RhCo7 (Fm-3m) by PBEsol -> unit cell volume 350.5 Å³, number of atoms in the cell 32, volume per atom 10.95 Å³
ScAu2Si2 (I4/mmm) by SevenNet-l3i5 (machine-learned potential) -> volume of the conventional unit cell 181.4 Å³, number of atoms in the cell 10